Simulation summary

HfSn2O6 [#162] was studied in LC-ωPBE, where its cell volume (Z = 1) equals 107.3 Å³.